WVZr [P4/nmm, #129] by MACE-MPA-0 (machine-learned potential) -> bulk elastic modulus 146 GPa
CuSiSO2 [Pmc21, #26], at p = 4 GPa by rVV10 -> wavenumber of the lowest-lying optical phonon at the Brillouin zone centre (negative if imaginary) 71.70 cm^-1
SnZnTi2 [P4/mmm, #123] by r²SCAN -> calculated band gap 0.00 eV
ZrSc2MnS6 [R3, #146], at T = 300 K by r²SCAN -> ω at 50% κph accumulation 51 cm^-1, ω at 90% κph accumulation 136 cm^-1
Na6BeS4 [P63mc] by r²SCAN -> average Na Bader charge 0.84 e, average Be Bader charge 1.67 e, average S Bader charge -1.68 e
Lu2SrO4 [Cmcm, #63] by Boltzmann equation in r²SCAN -> proportion of κL due to wave-like phonon tunnelling at room temperature (Boltzmann equation, r2SCAN) 3.70 %, κph anisotropy (most conductive over least conductive direction) at room temperature in r2SCAN 1.96, lattice thermal conductivity along the least conductive direction at room temperature (r2SCAN) 6.34 W/(m K), mode-averaged phonon linewidth normalized by frequency at room temperature with the r2SCAN meta-GGA 1.9 %, BTE-calculated mean phonon thermal conductivity κph at room temperature using the r²SCAN functional 8.91 W/(m K)
ZnPb5Se2Te4 [P3m1, #156] by r²SCAN (remark: without LO-TO splitting) -> highest Γ-point phonon frequency 185 cm^-1
Al3Ag(100) surface [P4/nmm, #129], 5.7 Å slab by HISS (remark: doubtful: it includes the strain energy of another functional's geometry) -> surface formation energy 0.84 J/m²
ZnNi6Cr [P4/mmm, #123] by r²SCAN -> Vzz at the Cr nucleus 0.74 ×10²¹ V/m², electric field gradient asymmetry η at the chromium nucleus 0.00, unsigned quadrupole coupling constant (QCC) of Cr 2.69 MHz, maximum chromium nuclear quadrupole resonance (NQR) frequency 1.35 MHz, Vzz at the Zn nucleus 0.39 ×10²¹ V/m², electric field gradient asymmetry η at the zinc nucleus 0.00
a-Si–Sr–O (28.8 at.% Si, 6.8 at.% Sr and 64.4 at.% O) by a learned potential -> dens. 2.669 g/cm³, number density (ρN) 66.055 atoms/nm³, average cation coordination number 4.497
a-Ga–In–W–O (24 at.% Ga, 6.2 at.% In, 6.2 at.% W and 63.7 at.% O) by r²SCAN with HSE06's shift (remark: a learned potential made the glass) -> calculated Tauc gap energy ET 3.921 eV, optical constant n at 633 nm 1.921
Zn6Mg5Sr3 [Immm, #71] by r²SCAN -> C11 90.4 GPa, C12 21.9 GPa, C13 26.4 GPa, C22 51.2 GPa, C23 23.1 GPa, C33 66.2 GPa
RbGeCl3 [Pna21], (010) surface by r²SCAN+rVV10 -> surface IP 5.70 eV
Os4NdSb12 [Im-3, #204] by r²SCAN -> shear modulus 60.2 GPa, E 153 GPa, Poisson's ratio 0.27, crystallographic density Dx 9.58 g/cm³, bulk modulus B 110 GPa, universal anisotropy index A^U 0.40
RhCo2Sc6 [Immm, #71] by r²SCAN -> maximum spin moment within an atomic sphere 0.71 Bohr magnetons
Ni2Sr3P3 [Cmcm, #63] by r²SCAN -> unscreened Drude plasma frequency ħω_p 1.94 eV, smallest principal value of unscreened ħω_p 0.76 eV, lowest plasmon frequency 14.01 eV, opaque-surface solar absorptance α_sol 61 %, light transmittance τv of a 10 nm layer 37 %, spectral width of the hyperbolic regime 0.30 eV